Computed values

## Co$_{2}$NiCu$_{3}$ (space group P3m1)
vdW-DF-cx results
remark: another spin order may be lower
M$_{tot}$: 3.71 μB per formula unit